First-principles data

compound, space group, theory, computed band-gap energy [eV]
VPdAl2, #123, PBEsol+DMFT, 0.0
K2NaSb, #194, r²SCAN+rVV10, 0.8
Lu(HSeO3)(SeO3)·2H2O, #19, r²SCAN+rVV10, 5.0
Mg2Ni9Ge8, #191, DFT (r2SCAN), 0.0
K3LiCd2H8, P-3m1, hybrid DFT (HSE06), 4.8
C7H4NiO2S7, C2/c, TASK, 0.8
BAl3N3Sb, #156, r²SCAN+rVV10, 0.0
Co2NiPd8, #12, hybrid DFT (HSE06), 0.0
Mg4GeSiO8, #156, RS-DDH, 7.6
RhCu5, #65, hybrid DFT (HSE06), 0.0
YMgPd, #189, DFT (r2SCAN), 0.0
BiSbSe2S, C2/m, hybrid DFT (HSE06), 1.4